* BaMnSi2S6 (space group #15): r2SCAN heat capacity at constant volume (50 K) 57 J/(mol K), heat capacity at constant volume (100 K) 125 J/(mol K), heat capacity at constant volume (200 K) 191 J/(mol K), heat capacity at constant volume (298 K) 217 J/(mol K), heat capacity at constant volume (600 K) 240 J/(mol K), heat capacity at constant volume (1000 K) 246 J/(mol K)
* cadmium germanium diphosphide chalcopyrite (CdGeP2): r2SCAN heat capacity at constant volume (50 K) 26.0 J/(mol K), heat capacity at constant volume (100 K) 50.0 J/(mol K), heat capacity at constant volume (200 K) 78.4 J/(mol K), heat capacity at constant volume (298 K) 88.8 J/(mol K), heat capacity at constant volume (600 K) 96.8 J/(mol K), heat capacity at constant volume (1000 K) 98.8 J/(mol K)